{"compound": "amorphous Mo56Ni32Nb12", "method": "r²SCAN", "remark": "a learned potential made the glass; this method failed its lab check", "total thermal conductivity κ_tot at 600 K [W/(m K)]": 13.9}